HfPt3S8 (#164) / r2SCAN+rVV10 / volume 19.6 Å³/atom
Nb6PtSb (#200) / r²SCAN / electrons per atom (filled shells, Nb 4d) 4.3 / band centre from the Fermi level (filled shells, Nb 4d) -2.16 eV / electrons per atom (filled shells, Pt 5d) 8.7 / band centre from the Fermi level (filled shells, Pt 5d) -4.13 eV / electrons per atom (filled shells, Sb 5s) 1.3 / band centre from the Fermi level (filled shells, Sb 5s) -10.96 eV
LiScSn2O6 (#146) / G0W0+BSE / refractive index at 589 nm with excitons 2.184
CrAl12 (#204), (001) face, d_slab = 3.7 Å / rMS-RPBEl (remark: doubtful: it includes the strain energy of another functional's geometry) / surface energy 1.13 J/m2
Ca4YMg5 (#123) / r²SCAN / elastic constant (C11) 40.9 GPa / elastic constant (C12) 22.8 GPa / elastic constant (C13) 24.5 GPa / elastic constant (C33) 37.4 GPa / elastic constant (C44) 31.4 GPa / elastic constant (C66) 31.3 GPa
Sr3ZnO4 (#65), electrons as charge carriers / r2SCAN + SOC / Seebeck coefficient at 900 K (doping 1e+18 per cm³) -502 μV/K / Seebeck coefficient at 900 K (doping 1e+19 per cm³) -306 μV/K / Seebeck coefficient at 900 K (doping 1e+20 per cm³) -132 μV/K
copper antimony diselenide (CuSbSe2) (#156) / r2SCAN+rVV10 / volume 23.2 Å³/atom
FeIn(AsO4)2 (#119) / r2SCAN+U / rms displacement at 298 K (Fe, c) 0.082 Å / rms displacement at 298 K (Fe, perpendicular to c) 0.079 Å / rms displacement at 298 K (In, c) 0.065 Å / rms displacement at 298 K (In, perpendicular to c) 0.066 Å / rms displacement at 298 K (As, c) 0.054 Å / rms displacement at 298 K (As, perpendicular to c) 0.068 Å
Ag3SbTe4 (#12), neutral Ag antisite on the Te site (next to 4 Ag and 2 Sb), relative to the pure elements, supercell of 24 atoms / GGA-PBEsol / defect formation energy 0.84 eV
Ti2CBi (#166) / r²SCAN / nearest neighbours (Ti–C) 2.16 Å / nearest neighbours (Ti–Bi) 3.08 Å
gudmundite (FeSbS) / rev-vdW-DF2 / net moment 0.00 μB/atom
TmTl(100) grown on AgYTe2(001) / r2SCAN+rVV10 (remark: this method failed a lab check: work of separation) / work of separation 1.70 J/m²
C8H6S2 (#14) / HSE06+D3(BJ) / computed band gap 3.44 eV
alpha-KNO3 (Pnma) / HSE06 / energy of formation -0.98 eV/atom; vs measured: formation enthalpy -494.63 kJ/mol (α, orthorhombic, G0_2, 298 K)
C18H28Br2 (#2) / r2SCAN+rVV10 / bulk over shear modulus 2.18 / longitudinal sound speed 3.56 km/s / transverse sound speed 1.90 km/s / mean sound speed 2.12 km/s / Debye temperature 307 K / minimum lattice thermal conductivity 0.97 W/(m K)
Hf2NbFe5B2 (#127) / r²SCAN / volume 11.8 Å³/atom
ilmenite-type sodium manganese trichloride, (10-11) face, d_slab = 10.8 Å / HSE12s (remark: doubtful: the result may have an error that comes from the set-up or the analysis) / largest spin moment on one atom 4.654 μB
zirconium digermanide (ZrGe2) (#63) / r²SCAN / mean on site force constant (Zr) 174 N/m / mean on site force constant (Ge) 128 N/m
NbNi2Te2Se (P21/m) / r2SCAN+rVV10 / states at Fermi level with spin-orbit coupling 0.43 per eV per atom
galena (lead monosulfide), Ca-on-Pb substitution, substituted fraction x = 1/27 / r²SCAN / lattice constant a 5.966 Å / mean distance from the doped site to its 6 nearest neighbours 2.892 Å / change in volume per atom -0.390 %
Th8In (#139) / r²SCAN / volume 31.8 Å³/atom
Sc3Cu2Ga7 (#166) / r²SCAN / mean Bader basin volume (Sc) 12.7 Å³ / mean Bader basin volume (Cu) 15.1 Å³ / mean Bader basin volume (Ga) 18.1 Å³
xenotime terbium(III) phosphate, C-on-O substitution / r2SCAN with HSE06 band edges (remark: further charges may be stable; 4f levels left out) / transition level below conduction band (+4/+2) 6.50 eV / transition level above valence band (+2/+1) 1.60 eV / transition level below conduction band (+2/+1) 6.28 eV / transition level above valence band (+1/0) 2.34 eV / transition level below conduction band (+1/0) 5.54 eV
Sr2MgAlIn2 (#8) / GGA-PBEsol / density of states within about 0.4 eV of the Fermi level 0.455 states/eV per atom / shear modulus (Hill average) 25.56 GPa / Young's modulus (Hill average) 62.81 GPa / highest zone-centre vibration of the computed cell 238.2 cm⁻¹ / energy of mixing from Sr2MgIn3 and Sr2MgAl3 in the Cm structure -5.582 meV/atom / Poisson's ratio (Hill average) 0.229
Ba2NiIr3Sn4 (#115) / r²SCAN / unscreened plasma energy of free electrons 3.48 eV / least unscreened plasma energy over polarisations 1.73 eV / lowest plasmon 11.79 eV / plasmonic quality −ε1/ε2 at 633 nm 0.26 / sunlight absorbed by an opaque piece 41 % / daylight through a 10 nm film 33 %
Mg2ZnS3 (Cc), Mg vacancy, site 4a at 0 0.08 0 / r2SCAN with HSE06 band edges (remark: further charges may be stable) / emission width at 300 K (electron capture at charge -1) 0.41 eV
Si2ON2 (Cmc21), interstitial Cr / HSE06 (remark: further charges may be stable) / transition level above valence band (-2/-3) 6.30 eV / transition level below conduction band (-2/-3) 0.29 eV
Sr2CoAl (#160) / r²SCAN / density of states within about 0.2 eV of the Fermi level 0.836 states/eV per atom / mean Fermi velocity 3.087 10⁵ m/s / shear modulus (Hill average) 7.97 GPa / Young's modulus (Hill average) 21.64 GPa / elastic constant C11 51.08 GPa / elastic constant C12 31.39 GPa
ScPtAg (#63) / r²SCAN / volume 17.5 Å³/atom
Ta3Te4S2 (#12) / r2SCAN+rVV10 / nearest neighbours (Ta–S) 2.40 Å / nearest neighbours (Ta–Te) 2.69 Å
Sr2HfS4 (#55) / r²SCAN / energy of formation -2.19 eV/atom
ordered Hf0.5Zr0.5AsTe (#44) / r²SCAN / interband ε2 (0.5 eV) 24 / interband ε2 (0.75 eV) 21 / interband ε2 (1 eV) 17 / interband ε2 (1.25 eV) 21 / interband ε2 (1.5 eV) 17 / interband ε2 (2 eV) 12